Computed values

crystal & space group & functional & remark & energy of mixing from VMo and VMn in the Pm-3m structure [meV/atom] \\
\hline
V4Mn3Mo & #229 & rMS-RPBEl & doubtful: it includes the strain energy of another functional's geometry & 73.78 \\